Calculated properties

beta-gallium(II) sulfide, hole carriers by HSE06 + SOC => S at carrier concentration 1e+18 cm⁻³ and T = 300 K 497 μV K⁻¹, S at carrier concentration 1e+19 cm⁻³ and T = 300 K 301 μV K⁻¹, S at carrier concentration 1e+20 cm⁻³ and T = 300 K 124 μV K⁻¹
Pu2C3-type yttrium sesquicarbide, conduction electrons by r2SCAN + SOC (remark: The undoped crystal's own electrons and holes change the coefficient by 10 μV/K or more up to 10²¹ per cm³ at 300 K, up to 10²¹ at 600 K and up to 10²¹ at 900 K, and the second set's often at heavier doping and lower temperature too. Those values hang on the overlap, and on giving electrons and holes the same relaxation time. r2SCAN can close a real gap. HSE06 gives these bands no gap) => S at carrier concentration 1e+18 cm⁻³ and T = 300 K -16 μV K⁻¹, S at carrier concentration 1e+19 cm⁻³ and T = 300 K -16 μV K⁻¹, S at carrier concentration 1e+20 cm⁻³ and T = 300 K -19 μV K⁻¹, S at carrier concentration 1e+21 cm⁻³ and T = 300 K -30 μV K⁻¹